- tetragonal NbTiSr2O6 in P4/mmm: r²SCAN+U E above hull 5 meV per atom, N(EF) 0.21 per eV per atom, γ_bare 4.9 mJ/(mol K²), calculated density 5.43 g/cm3
- YFeCo in Imma: r2SCAN E above hull 72 meV per atom, atomisation energy per atom 4.58 eV/atom, N(EF) 0.51 per eV per atom, γ_bare 3.57 mJ/(mol K²), calculated density 7.00 g/cm3
- tetragonal AlAu4Ag3 in P4/mmm: r2SCAN E above hull 16 meV per atom, atomisation energy per atom 3.39 eV/atom, N(EF) 0.25 per eV per atom, γ_bare 4.72 mJ/(mol K²), calculated density 13.86 g/cm3, SOC-corrected formation energy -0.156 eV/atom
- tetragonal CuNi2Ta in I4/mmm: r2SCAN E above hull 55 meV per atom, atomisation energy per atom 5.48 eV/atom, N(EF) 0.58 per eV per atom, γ_bare 5.44 mJ/(mol K²), calculated density 12.17 g/cm3, SOC-corrected formation energy -0.193 eV/atom
- hexagonal ZnAuMg in P6_3/mmc: r2SCAN E above hull 0.0 meV per atom, atomisation energy per atom 2.62 eV/atom, N(EF) 0.26 per eV per atom, γ_bare 1.86 mJ/(mol K²), calculated density 9.35 g/cm3, SOC-corrected formation energy -0.431 eV/atom
- orthorhombic Zn2Ca2Si3 in Cmcm: r2SCAN E above hull 56 meV per atom, atomisation energy per atom 3.42 eV/atom, N(EF) 0.20 per eV per atom, γ_bare 3.29 mJ/(mol K²), calculated density 3.67 g/cm3
- orthorhombic Ir4La3Ge4 in Immm: r2SCAN E above hull 0.0 meV per atom, atomisation energy per atom 6.00 eV/atom, N(EF) 0.47 per eV per atom, γ_bare 12.2 mJ/(mol K²), calculated density 10.84 g/cm3, SOC-corrected formation energy -0.911 eV/atom
- orthorhombic ZnPd2La in Pnma: r2SCAN E above hull 15 meV per atom, atomisation energy per atom 4.17 eV/atom, N(EF) 0.52 per eV per atom, γ_bare 4.88 mJ/(mol K²), calculated density 8.88 g/cm3
- cubic perovskite lanthanum manganese oxide (LaMnO3): r²SCAN+U E above hull 50 meV per atom, N(EF) 0.10 per eV per atom, γ_bare 1.15 mJ/(mol K²), calculated density 6.73 g/cm3; vs measured: LaMnO3 (phase not stated): density = 6600 kg/m³ (298 K, theoretical density from lattice constants)
- Nd5Co19B6 in P6/mmm: r2SCAN E above hull 72 meV per atom, N(EF) 0.53 per eV per atom, γ_bare 37.2 mJ/(mol K²), calculated density 8.47 g/cm3, total magnetic moment μ_tot excluding 4f electrons 18.89 μB per formula unit
- rhombohedral AuTi2C in R-3m: r2SCAN E above hull 31 meV per atom, atomisation energy per atom 5.84 eV/atom, N(EF) 0.77 per eV per atom, γ_bare 7.28 mJ/(mol K²), calculated density 9.11 g/cm3, SOC-corrected formation energy -0.747 eV/atom
- tetragonal Pb3Mg5Rb2 in I4/mmm: r2SCAN E above hull 0.0 meV per atom, atomisation energy per atom 2.08 eV/atom, N(EF) 0.38 per eV per atom, γ_bare 9.0 mJ/(mol K²), calculated density 4.86 g/cm3, SOC-corrected formation energy -0.248 eV/atom
- Sr3Pt2Sn7 in Cmmm: r2SCAN E above hull 43 meV per atom, atomisation energy per atom 3.94 eV/atom, N(EF) 0.48 per eV per atom, γ_bare 13.4 mJ/(mol K²), calculated density 7.61 g/cm3, SOC-corrected formation energy -0.638 eV/atom
- cubic Cd23Th6 in Fm-3m: r2SCAN E above hull 18 meV per atom, atomisation energy per atom 2.24 eV/atom, N(EF) 0.41 per eV per atom, γ_bare 27.8 mJ/(mol K²), calculated density 9.59 g/cm3, SOC-corrected formation energy -0.160 eV/atom
- PdAg2S in Cmcm: r2SCAN E above hull 38 meV per atom, atomisation energy per atom 3.39 eV/atom, N(EF) 0.10 per eV per atom, γ_bare 0.96 mJ/(mol K²), calculated density 8.46 g/cm3
- La8Mg2Zn in C2/m: r2SCAN E above hull 47 meV per atom, atomisation energy per atom 3.38 eV/atom, N(EF) 1.02 per eV per atom, γ_bare 26.4 mJ/(mol K²), calculated density 5.53 g/cm3